Calculated properties

ScCo2 (space group P63/mmc) by DFT-PBE => density 6.61 g/cm3, energy above the convex hull of competing phases 9 meV/atom, E_coh 5.07 eV per atom, DOS at the Fermi level 1.34 per eV per atom
tetragonal Mg₂ZnO₃ (space group I4/mmm) by DFT-PBEsol => mh* (harmonic average over directions) 0.833 mₑ, G_Hill 104.5 GPa, VRH Young's modulus 259.7 GPa, C11 317.2 GPa, C12 71.42 GPa